First-principles data

compound & space group & system & method & remark & result \\
\hline
YGaS3 & Ama2 & S on Ga's site, in the growth that favours it most & r2SCAN+rVV10 with HSE06 band edges & further charges may be stable & formation energy with Fermi level at valence band top (charge -3) 7.93 eV \\
AlB2P3 & Pmm2 & - & HSE06 hybrid DFT & - & calculated widest gap near the Fermi level 1.193 eV; calculated gap between filled and empty levels 1.193 eV \\
BaYAgSe$_3$ & Cmcm & vacancy on the Se sublattice (VSe), at (0, 0.36, 0.05), Wyckoff 8f & DD-RSH-CAM & further charges may be stable & transition level above valence band (+2/+1) 1.11 eV; transition level below conduction band (+2/+1) 1.27 eV; transition level above valence band (+1/0) 1.50 eV; transition level below conduction band (+1/0) 0.89 eV \\
Y3Pd4Sn & Pm & - & r2SCAN meta-GGA & - & field gradient Vzz (Sn) -2.22 ×10²¹ V/m²; field gradient's asymmetry (Sn) 0.83 \\